First-principles data

CdSbSe<sub>2</sub>Cl in C2/m | MACE-MPA-0 (machine-learned potential) | volume of the unit cell (20 atoms): 579.6 Å³ | volume per atom: 28.98 Å³
ZnPbTe<sub>2</sub> in Pmn2<sub>1</sub> | rev-vdW-DF2 | volume of the unit cell (8 atoms): 268.6 Å³ | volume per atom: 33.58 Å³
Rb2PbBr4 in C2/m | PET-MAD-S 1.6 (machine-learned potential) (remark: doubtful: it relaxed to a cell whose proportions differ from the given one's by over 8%) | volume of the unit cell (14 atoms): 525.6 Å³ | volume per atom: 37.54 Å³
Cr(SO4)F in P-1 | r2SCAN+U | volume of the unit cell (Z = 2): 163.8 Å³ | volume per atom: 11.70 Å³
Rh2O3 in R-3c | revPBE+D3 | volume of the unit cell (hexagonal axes, Z = 6): 319.5 Å³
Sn3C5 in P-43m | DFT (PBE) | volume of the unit cell (Z = 1): 107.4 Å³ | volume per atom: 13.42 Å³
SnTi<sub>6</sub>C<sub>3</sub> in P6<sub>3</sub>/mmc | r2SCAN meta-GGA | volume of the unit cell: 278.0 Å³ | number of atoms in the cell: 20
Ni<sub>5</sub>N in I4/m | r2SCAN meta-GGA | volume of the unit cell (Z = 2): 119.6 Å³